DFT results

Crystal & Space group & Method & Remark & ω_max(Γ) [cm^-1] \\
\hline
HNaTe & P2₁/m, monoclinic & LDA & without LO-TO splitting & 1934 \\